Calculated properties

1. C26H24CuF2N4O8 in P-1: r2SCAN+rVV10 2p orbital population per C atom (occupied states) 2.6, occupied C 2p band center relative to the valence band maximum -5.14 eV, 2p orbital population per O atom (occupied states) 4.8, occupied O 2p band center relative to the valence band maximum -3.70 eV, 2p orbital population per F atom (occupied states) 5.3, occupied F 2p band center relative to the valence band maximum -5.94 eV
2. K3As in P6_3/mmc: HSE06 with spin–orbit coupling Seebeck coefficient S (undoped, DOS scattering, 600 K) -463 uV/K, Seebeck coefficient S (undoped, DOS scattering, 900 K) -278 uV/K